Computed values

At the r2SCAN level, Cs3PrN2 (P-421m) (remark: 4f moments left out; the magnetic order is undecided) shows a net moment per formula unit of 0.54 μB.
According to r2SCAN+rVV10, KSn3As3 (Pnma) has a total spin moment of 0.00 μB per formula unit.
At the r2SCAN+rVV10 level, Lu3Cu3Sb4 (I-43d) shows a net magnetic moment of 0.00 μB per formula unit.
According to r2SCAN+rVV10, Ge5NbOF15 (P1) has a total spin moment per formula unit of 0.00 μB.